crystal, symmetry, method, remark, result
ScAuIn, "P-6m2, #187", MACE-MPA-0 (machine-learned potential), -, cell volume 63.03 Å³; number of atoms in the cell 3
2H-VS2, -, DFT (LDA), doubtful, cell volume (6 atoms) 94.90 Å³
ZnPb3, Pm-3m, DFT (PBEsol), -, cell volume 106.9 Å³; number of atoms in the cell 4
Sr3AlN3, "P63/m, #176", PET-OMat-S+D3(BJ) (machine-learned potential), -, cell volume (14 atoms) 264.7 Å³
MoPd4, "R-3m, #166", DFT (PBEsol), -, cell volume (hexagonal axes) 219.6 Å³; number of atoms in the cell 15
MgRhZn, "Pm, #6", PET-MAD-S 1.6 (machine-learned potential), doubtful, cell volume (Z = 2) 88.72 Å³
CdMgZn4O6, Cm, DFT (r2SCAN), -, cell volume 301.3 Å³; number of formula units Z 2
Sr4SnTe5, "I4, #79", r²SCAN+rVV10, -, cell volume 726.8 Å³; number of atoms in the cell 20; volume per atom 36.34 Å³
Ta3Li2, I4/mmm, DFT (r2SCAN), -, cell volume (10 atoms) 175.7 Å³
W6Cu7, "R-3m, #166", DFT (r2SCAN), -, "cell volume (hexagonal axes, Z = 3) 515.8 Å³; volume per atom 13.23 Å³"
SnSiO4, Pmn21, rigid-ion Morse (force field), -, cell volume (12 atoms) 121.5 Å³
CoAg3Ti4, C222, DFT (PBEsol), -, cell volume 247.6 Å³; number of formula units Z 2
HfSi2O6, "C2, #5", DFT (r2SCAN), -, cell volume 273.9 Å³; number of formula units Z 2
NaBaAgVSe4, I-4, DFT (r2SCAN), -, cell volume 439.8 Å³; number of formula units Z 2
rock-salt PbSe, -, vdW-DF-C09, -, cell volume 232.4 Å³; number of atoms in the cell 8
TaWN2, "P4/mmm, #123", DFT (r2SCAN), -, cell volume 41.83 Å³; number of atoms in the cell 4